At the Stillinger-Weber (force field) level, HgZn4Se2Te3 [R3m] (+2.4% uniaxial strain along [11-20], other dimensions held) (remark: without LO-TO splitting) shows a top optical phonon of 306 cm⁻¹. At the r2SCAN+rVV10 level, C26H32Cl2N4NiO2 [P-1] shows an electrons per atom (filled shells, C 2p) of 2.8, a band centre from the valence band top (filled shells, C 2p) of -5.25 eV, an electrons per atom (filled shells, O 2p) of 5.0, a band centre from the valence band top (filled shells, O 2p) of -5.46 eV, an electrons per atom (filled shells, Cl 3p) of 5.7 and a band centre from the valence band top (filled shells, Cl 3p) of -2.23 eV. At the r2SCAN level, rhombohedral BaSrIn2 [R3m] shows a volume of 39.3 Å³ per atom. According to PBEsol, a (010) film of MgPd3P (about 8 Å thick (on the ordered crystal's own axes), with Li for the outermost Mg) has a mean distance to the nearest neighbour of 2.362 Å, a height between the outermost atoms of 6.066 Å and a distance from a replaced site to the nearest atom of the rest of the film of 2.730 Å. According to LDA, a tetragonal V2Mo(110) slab [I4/mmm] (film thickness 8.5 Å) has a density of states within about 0.2 eV of the Fermi level of 1.126 states/eV per atom. According to r2SCAN+U, monoclinic NaNpCl5 [C2/c] has an energy above hull of 39 meV/atom and a density of 3.32 g/cm³. At the r2SCAN level, an Y substitutional on Ge paired with H in an interstitial position in quartz-type germanium oxide (remark: the host may rearrange around Y_Ge–H_i(-2); at or just beyond a band edge in HSE06) shows a transition level above valence band (0/-2) of 4.47 eV. According to r2SCAN with HSE06 band edges, an Al substitutional on Si in 8H-carborundum [P6_3mc] (2b site (1/3, 2/3, 0.75), under the growth conditions most favorable for the defect) (remark: further charges may be stable) has a formation energy with Fermi level in mid gap of 0.85 eV. According to r2SCAN+rVV10, amorphous (TiO2)0.765(Bi2O3)0.235 (remark: a learned potential made the glass) has a harmonic heat capacity (100 K) of 0.170 J/(g K), a harmonic heat capacity (150 K) of 0.250 J/(g K), a harmonic heat capacity (200 K) of 0.311 J/(g K), a harmonic heat capacity (250 K) of 0.357 J/(g K), a harmonic heat capacity (300 K) of 0.389 J/(g K) and a harmonic heat capacity (400 K) of 0.431 J/(g K). At the PET-OMat-S (machine-learned potential) level, rhombohedral NbCo3Si4 [R3] shows a lowest optical phonon at the zone centre (negative if imaginary) of 111.9 cm⁻¹. According to r2SCAN, orthorhombic iridium(IV) sulfide (IrS2) [Pnma] has a nearest neighbours (Ir–S) of 2.29 Å. At the r2SCAN level, Sn in place of Si at the interface of MoSi2(110) on Si(111) (1.95×10¹⁴ per cm²) (remark: a nearly equal site gives another shift; an idealized interface; this method failed its lab check) shows a shift of the electron barrier (doped less clean) of -0.04 eV. At the r2SCAN level, α-Ga4GeO8 [C2/m] (at 300 K) shows a cubic forces at classical thermal displacements percent of harmonic of 14, a four phonon percent of heat carrying phonons scattering of 4 and a tunnelling percent of conductivity of 2. At the r2SCAN with spin–orbit coupling level, monoclinic Ga4GeSe7 [Pc] shows a valence spin splitting of 10 meV, a valence spin splitting coefficient α of 0.26 eV Å, a conduction spin splitting of 0.00 meV and a conduction spin splitting coefficient α of 0.13 eV Å. According to r2SCAN, hexagonal ZrFe6Ge6 [P6/mmm] has a vibrational free energy (50 K) of 36 meV/atom, a vibrational free energy (100 K) of 33 meV/atom, a vibrational free energy (200 K) of 18 meV/atom, a vibrational free energy (298 K) of -7 meV/atom, a vibrational free energy (600 K) of -128 meV/atom and a vibrational free energy (1000 K) of -346 meV/atom. At the r2SCAN with HSE06 band edges level, a Mo monovacancy in monoclinic barium trimolybdate (BaMo3O10) [P2_1/c] (4e (0.28, 0.14, 0.6)) shows a transition level above valence band (+2/+1) of 1.34 eV, a transition level below conduction band (+2/+1) of 2.42 eV, a transition level above valence band (-2/-3) of 3.49 eV, a transition level below conduction band (-2/-3) of 0.27 eV, a transition level above valence band (-3/-4) of 3.61 eV and a transition level below conduction band (-3/-4) of 0.15 eV. At the r2SCAN level, Ta3Fe2 [P4/mmm] shows a states at the Fermi level of 0.63 per eV per atom. According to r2SCAN, monoclinic Y6IrSe3S2 [C2/m] has a states at the Fermi level per eV per atom of its element (Y 4d) of 0.61, a states at the Fermi level per eV per atom of its element (Ir 5d) of 0.16, a states at the Fermi level per eV per atom of its element (Se 4p) of 0.079 and a states at the Fermi level per eV per atom of its element (S 3p) of 0.048. According to r2SCAN+rVV10, orthorhombic Ba2NiRhBi4 [Amm2] has an electrons per atom (filled shells, Bi 6s) of 1.8, a band centre from the Fermi level (filled shells, Bi 6s) of -11.03 eV, an electrons per atom (filled shells, Bi 6p) of 3.7 and a band centre from the Fermi level (filled shells, Bi 6p) of -2.76 eV. At the r2SCAN level, hexagonal CaCo2In9 [P6/mmm] shows a field gradient Vzz (Ca) of -0.56 ×10²¹ V/m², a field gradient's asymmetry (Ca) of 0.00, a quadrupole coupling size (Ca) of 0.552 MHz, a highest NQR line (Ca) of 0.118 MHz, a field gradient Vzz (Co) of -1.08 ×10²¹ V/m² and a field gradient's asymmetry (Co) of 0.00. According to r2SCAN+rVV10 with HSE06 band edges, P-4m2 AlInAs2(001) [zincblende (100)] on F-43m GaP(100) has a valence offset (film less substrate) of -0.09 eV and a conduction offset (film less substrate) of -0.90 eV. At the r2SCAN with HSE06 band edges level, amorphous ZrO2 with a HfNi metal gate (remark: a learned potential made the glass; doubtful) shows a hole barrier of 4.20 eV. At the r2SCAN+rVV10 level, cubic SnTe (100) on a monoclinic TaON (11-1) substrate shows a work of separation of 0.670 J/m², a shortest distance across of 2.15 Å and an interface dipole of -0.454 eV. At the r2SCAN level, Cu6SnWSe8 [F-43m] (at 300 K) shows a frequency below which heat is carried (50%) of 26 cm-1 and a frequency below which heat is carried (90%) of 45 cm-1. According to r2SCAN+rVV10, the (0001) surface of MnPSe3 [R-3] (ending in 3 Se over P) has a moment within spheres of topmost atoms (Mn) of 4.38 μB. At the r2SCAN level, rhombohedral Sc3Ni8Sn [R3m] shows a unscreened plasma energy of free electrons of 2.71 eV, a least unscreened plasma energy over polarisations of 2.44 eV, a lowest plasmon of 13.59 eV, a plasmonic quality −ε1/ε2 at 633 nm of 0.23, a sunlight absorbed by an opaque piece of 38 % and a daylight through a 10 nm film of 21 %. At the r2SCAN+rVV10 level, triclinic C17H16OS [P-1] shows a shear modulus of 3.8 GPa, a Young's modulus of 10.4 GPa, a Poisson ratio of 0.35, a density of 1.37 g/cm³, a hydrostatic bulk modulus of 11.5 GPa and a universal anisotropy index of 5.3. According to r2SCAN, monoclinic IrPdPt [C2/m] has a unscreened plasma energy of free electrons of 5.60 eV, a least unscreened plasma energy over polarisations of 4.44 eV, a plasmonic quality −ε1/ε2 at 633 nm of 0.98, a sunlight absorbed by an opaque piece of 20 %, a daylight through a 10 nm film of 12 % and a width of hyperbolic range of 0.00 eV. At the r2SCAN+U level, gadolinite (Y2Be2FeSi2O10) (temperature: 600 K) shows a lattice thermal conductivity within one 100 nm grain (a) of 2.8 W/(m K), a lattice thermal conductivity within one 100 nm grain (b) of 2.9 W/(m K) and a lattice thermal conductivity within one 100 nm grain (c) of 3.3 W/(m K). At the vdW-DF2 level, rhombohedral Cr2Co2C [R-3m] shows an energy of formation of 0.11 eV per atom. At the r2SCAN level, triclinic CdAl2SeS3 [P1] (temperature: 300 K) shows a lattice thermal conductivity (a) of 6.2 W/(m K), a lattice thermal conductivity (b) of 6.0 W/(m K) and a lattice thermal conductivity (c) of 6.8 W/(m K). According to HSE06, alpha-magnesium dihydride has a lattice constant a of 4.488 Å and a lattice constant c of 2.998 Å. Measurements on it find a = 4.517, c = 3.021 Å.